Computed values

According to SOGGA11, Mn₉SiGe₂ (space group P-3m1, No. 164) has a magnetization M of 1.28 Bohr magnetons per atom. According to r2SCAN+rVV10, LiMg₂AgAs₂ (lithium magnesium silver arsenide) (space group I-42d, No. 122) has a magnetization M of 0.00 Bohr magnetons per atom.